Calculated properties

| formula | space group | case | method | remark | formation energy per atom [eV per atom] | experimental value |
|---|---|---|---|---|---|---|
| RbK₂AuSi₄ | P4̄m2 | - | r2SCAN+rVV10 | - | -0.13 | - |
| HgI2 | P-3m1 | - | r2SCAN+rVV10 | - | -0.29 | HgI2 (coccinite, P42/nmc): formation enthalpy = -25.2 kcal/mol, or -0.364 eV/atom (red form) |
| Mg₂NBr | Pmc2₁ | spin-paired calculation | r2SCAN | - | -1.08 | - |
| HfZr2B2C2 | R-3m | - | r2SCAN | - | -1.02 | - |
| Cs2AgBi | Cmcm | - | r2SCAN+rVV10 | - | -0.43 | - |
| TbCu3Fe4O12 | Im-3 | - | r2SCAN+U | - | -1.62 | - |
| Cs₂NiSb₂ | Imma | - | r2SCAN | - | -0.37 | - |
| CsSnBrICl | P4/mmm | superlattice with 1/1 periodicity | LAK | doubtful: it includes the strain energy of another functional's geometry | -1.39 | - |
| MgTiSe₃ | R3̄ | - | TPSS | doubtful: it includes the strain energy of another functional's geometry | -1.16 | - |
| Li₅Fe₃O₈ | F222 | - | r2SCAN+U | - | -1.86 | - |
| PdAuF₅ | P1̄ | - | HSE06 | - | -1.20 | - |
| LiCu₂Ge | Fm3̄m | - | LDA | - | -0.21 | - |
| Pb₂CdF₆ | P31c | - | r2SCAN | - | -2.51 | - |
| Ce4Ni3Pt | Pmm2 | - | r2SCAN | - | -0.48 | - |
| lithium calcium silicate | I4̄2m | - | r2SCAN | - | -2.91 | - |
| manganese tantalate | P4₂/mnm | - | PBE+U | - | -2.99 | - |
| NiAs-type CoSb | P63/mmc | - | r2SCAN+rVV10 | - | -0.04 | formation enthalpy = -41.8 kJ/mol, or -0.217 eV/atom (γ) |
| Th2Tc3Ga | Cmcm | - | r2SCAN | - | -0.27 | - |
| Cd₂PtS₄ | Cmmm | - | r2SCAN+rVV10 | - | -0.58 | - |
| ZrNiAl-type LaPdSn | - | - | PBE | - | -0.94 | - |
| CaMgTa₂O₆ | R3 | - | r2SCAN | - | -2.89 | - |
| Y₉Ru₂Cu₄ | P1̄ | - | r2SCAN | - | -0.24 | - |
| BaCdS2 | I-42d | - | HSEsol | - | -1.45 | - |
| LaMg₂ScO₅ | Cmcm | - | r2SCAN | - | -3.32 | - |